Simulation summary

## LiCo2O3 (C2/m)
r2SCAN+U results
site magnetic moment (max.): 2.57 Bohr magnetons
μ_0M: 0.00 T
energetic preference for ferromagnetism over the lowest-lying alternative ordering: -22 meV per magnetic atom